DFT results

At the PBEsol on HSE06 bands with spin–orbit coupling level, BeSe (P42/mnm) shows an electron mobility at 300 K (mean over directions) of 359.4 cm²/(V s), an electron mobility at 300 K (in the basal plane) of 375.1 cm²/(V s), an electron mobility at 300 K (along c) of 328.0 cm²/(V s), a hole mobility at 300 K (mean over directions) of 182.6 cm²/(V s), a hole mobility at 300 K (in the basal plane) of 211.5 cm²/(V s) and a hole mobility at 300 K (along c) of 124.6 cm²/(V s). At the PBEsol on HSE06 bands with spin–orbit coupling level, TiSnS4 (P-3m1) (+0.75% biaxial strain in the (0001) plane) shows an electron mobility at 300 K (mean over directions) of 14.59 cm²/(V s), an electron mobility at 300 K (in the strained plane, on average) of 19.78 cm²/(V s), an electron mobility at 300 K (normal to the strained plane) of 4.217 cm²/(V s), a hole mobility at 300 K (mean over directions) of 20.35 cm²/(V s), a hole mobility at 300 K (in the strained plane, on average) of 13.41 cm²/(V s) and a hole mobility at 300 K (normal to the strained plane) of 34.24 cm²/(V s). According to PBEsol on HSE06 bands with spin–orbit coupling, tetragonal SiS2 (No. 122) has an electron mobility at 300 K (mean over directions) of 131.2 cm²/(V s), an electron mobility at 300 K (in the basal plane) of 119.1 cm²/(V s), an electron mobility at 300 K (along c) of 155.2 cm²/(V s), an electron mobility at 300 K (along the stress) of 155.2 cm²/(V s), an electron mobility at 300 K (across the stress, on average) of 119.1 cm²/(V s) and a hole mobility at 300 K (mean over directions) of 23.11 cm²/(V s).